First-principles data

Task: estimate the r2SCAN+rVV10 result for Fm-3m K2S(111) on P63mc BeO(10-10).
Answer: work of separation 0.54 J/m², shortest distance across 2.68 Å and interface dipole -1.86 eV